DFT results

| crystal | symmetry | case | method | remark | result |
|---|---|---|---|---|---|
| C14H12CuN4O4 | P21/c, monoclinic | - | r2SCAN+rVV10 | - | electrons per atom (filled shells, Cu 3d) 9.3; band centre from the valence band top (filled shells, Cu 3d) -2.27 eV; electrons per atom (filled shells, C 2p) 2.6; band centre from the valence band top (filled shells, C 2p) -5.64 eV; electrons per atom (filled shells, O 2p) 4.7; band centre from the valence band top (filled shells, O 2p) -3.70 eV |
| AgCuNiTa | I-4m2, tetragonal | lattice parameters set to TaRhNiCu values | PBEsol+DMFT | - | calculated band gap 0.00 eV |
| AgIn5S8 | P-42m, tetragonal | - | DFT (PBEsol) | - | calculated smallest direct gap 0.736 eV |
| F4Ge | C2/c, monoclinic | - | DFT (LDA) | doubtful | hole mass (harmonic mean over directions) 4.218 m_e |